{"compound": "orthorhombic NdNiGa intermetallic", "space_group": "No. 62", "system": "(1 0 1) slab", "method": "r2SCAN", "adsorption energy of O by r2SCAN [eV]": -1.78, "adsorption energy of C by r2SCAN [eV]": 2.10, "adsorption energy of C less that of O by r2SCAN [eV]": 3.89}
{"compound": "tetragonal titanium tantalum boride TiTa2B2(2 0 1)", "space_group": "No. 127", "method": "r2SCAN", "adsorption energy of O by r2SCAN [eV]": -2.866}